{"formula": "ScZrSnN", "sg": "#164", "xc": "r²SCAN", "mass per unit volume [g/cm³]": 6.526, "mean NN distance [Å]": 2.464, "cell parameter a [Å]": 3.293, "cell parameter along the c axis [Å]": 14.57, "average nearest-neighbor distance at the 3-coordinate Zr site [Å]": 2.281}
{"formula": "BiNi2ScO6", "sg": "#146", "xc": "r2SCAN+U", "mass per unit volume [g/cm³]": 6.83, "decomposition energy ΔE_d (compound minus competing phases) [meV atom⁻¹]": 7}
{"formula": "CdGaPS", "sg": "#160", "xc": "r²SCAN", "mass per unit volume [g/cm³]": 4.52, "decomposition energy ΔE_d (compound minus competing phases) [meV atom⁻¹]": 39, "cohesive energy of the solid [eV/atom]": 3.19}
{"formula": "NiTi2O2(PO4)2", "sg": "P21/c", "xc": "r2SCAN+U", "mass per unit volume [g/cm³]": 3.63, "decomposition energy ΔE_d (compound minus competing phases) [meV atom⁻¹]": -21}
{"formula": "Cu3Co9O16", "sg": "Cm", "xc": "r2SCAN+U", "mass per unit volume [g/cm³]": 6.24, "decomposition energy ΔE_d (compound minus competing phases) [meV atom⁻¹]": 5}
{"formula": "Sr3BN3", "sg": "#123", "xc": "r²SCAN", "mass per unit volume [g/cm³]": 4.27, "decomposition energy ΔE_d (compound minus competing phases) [meV atom⁻¹]": -38, "cohesive energy of the solid [eV/atom]": 4.82}
{"formula": "Ga5AlN4Sb2", "sg": "#156", "xc": "r²SCAN", "mass per unit volume [g/cm³]": 5.604, "mean NN distance [Å]": 2.073, "cell parameter a [Å]": 3.154, "cell parameter along the c axis [Å]": 23.22, "average nearest-neighbor distance at the 4-coordinate Sb site [Å]": 3.048}
{"formula": "KCoP2O7", "sg": "P21/c", "xc": "r2SCAN+U", "mass per unit volume [g/cm³]": 3.15, "decomposition energy ΔE_d (compound minus competing phases) [meV atom⁻¹]": -17}
{"formula": "half-Heusler TiPdSn", "xc": "r²SCAN", "mass per unit volume [g/cm³]": 7.70, "decomposition energy ΔE_d (compound minus competing phases) [meV atom⁻¹]": -105, "cohesive energy of the solid [eV/atom]": 4.63}
{"formula": "Hf4VN4", "sg": "#87", "xc": "r²SCAN", "mass per unit volume [g/cm³]": 12.3}
{"formula": "CuIr2O5", "sg": "#51", "xc": "r²SCAN", "mass per unit volume [g/cm³]": 9.98, "decomposition energy ΔE_d (compound minus competing phases) [meV atom⁻¹]": 57, "cohesive energy of the solid [eV/atom]": 4.89, "density of states at the Fermi energy [per eV per atom]": 0.46}
{"formula": "MgNi2O4", "sg": "#141", "xc": "r2SCAN+U", "mass per unit volume [g/cm³]": 4.90, "decomposition energy ΔE_d (compound minus competing phases) [meV atom⁻¹]": 37}